r2SCAN+rVV10 gives C$_7$H$_{11}$NO$_4$S (P$\bar{1}$) an effective mass of holes at 10° to the b-axis of 2.3 m_0, a hole effective mass at 13 degrees from the crystallographic c direction of 12 m_0 and a m* of holes at 3° from the normal to (100) of 50 m_0.